Calculated properties

Mg2GeSiP4 (I-4) by DFT (r2SCAN) => conventional cell volume 343.2 Å³, number of formula units Z 2
Hf2PbSrO6 (#123) by PW91 => unit cell volume (10 atoms) 142.9 Å³
Pd2Sc3Mg (#123) by DFT-PBEsol => unit cell volume 113.9 Å³, number of atoms in the cell 6
Ni2Si3 (#194) by DFT (r2SCAN) => conventional cell volume (10 atoms) 128.3 Å³